{"compound": "Fe3Co2Ir", "space_group": "Cmmm", "method": "r2SCAN meta-GGA", "D(E_F) with spin-orbit interaction [per eV per atom]": 0.54, "SOC-corrected cohesive energy [eV atom⁻¹]": 5.10}
{"compound": "YAu3Al7", "space_group": "R-3c", "method": "r2SCAN meta-GGA", "unscreened Drude plasma energy [eV]": 3.60, "minimum unscreened ħω_p over polarizations [eV]": 2.37, "lowest plasmon frequency [eV]": 15.29, "solar absorptance α_s (opaque) [%]": 43, "T_lum (film thickness 10 nm) [%]": 14, "width of the hyperbolic region [eV]": 0.00}
{"compound": "AlMgSc2", "space_group": "Fm-3m", "method": "r2SCAN meta-GGA", "C11 [GPa]": 95.3, "C12 [GPa]": 54.4, "C44 [GPa]": 81.3}
{"compound": "Al3InAs2Sb2", "space_group": "R3m", "system": "P = 3 GPa", "method": "HSE06 hybrid DFT", "lowest optical-branch frequency at the BZ center (negative for an imaginary mode) [cm⁻¹]": 41.13}
{"compound": "PaAgKSe4", "space_group": "P21/m", "method": "r²SCAN+rVV10", "density of states at the Fermi level [per eV per atom]": 0.12}
{"compound": "MgNiBi", "space_group": "P4/nmm", "method": "r2SCAN meta-GGA", "principal EFG component V_zz at the Mg site [×10²¹ V/m²]": 0.31, "η of the EFG at Mg": 0.00, "Mg quadrupolar coupling magnitude [MHz]": 1.47, "highest Mg NQR frequency [MHz]": 0.442, "principal EFG component V_zz at the Ni site [×10²¹ V/m²]": 1.07, "η of the EFG at Ni": 0.00}
{"compound": "FeY6Si2S14", "space_group": "P3", "method": "r2SCAN meta-GGA", "bulk modulus divided by modulus of rigidity": 2.43, "speed of longitudinal sound waves [km/s]": 5.38, "transverse elastic wave velocity v_t [km/s]": 2.78, "average sound velocity [km/s]": 3.11, "θ_D [K]": 337, "lower limit of lattice thermal conductivity [W/(m K)]": 0.81}
{"compound": "Sc4TaIr5", "space_group": "P4/mmm", "method": "r2SCAN meta-GGA", "unscreened Drude plasma energy [eV]": 4.62, "minimum unscreened ħω_p over polarizations [eV]": 2.31, "lowest plasmon frequency [eV]": 13.17, "Q_LSP (−ε′/ε″) at 633 nm": 0.44, "solar absorptance α_s (opaque) [%]": 40, "T_lum (film thickness 10 nm) [%]": 37}